First-principles data

D03 LaMg3(100) deposited on monoclinic ZnWO4(110) by r2SCAN+rVV10 with HSE06 band edges (remark: this method failed a lab check: a barrier's change between two metals on one substrate) => electron barrier 0.50 eV, hole barrier 3.85 eV
Bi_Si at the A-type CoSi2/Si(111) interface, areal density 1.95 × 10¹⁴ cm⁻² by HSE06 (remark: an idealized interface; the same calculation in r2SCAN failed its lab check) => electron barrier 0.17 eV, hole barrier 0.99 eV